La6 Mo1 O12 (R-3), at T = 600 K; r2SCAN; heat-carrier mean free path (median): 19 nm; median group velocity vg of the heat carriers: 2.7 km/s; median τph (heat carriers): 5.3 ps
BaFeNiP2O8 (R3); r2SCAN; mean atomic volume: 12.1 Å³/atom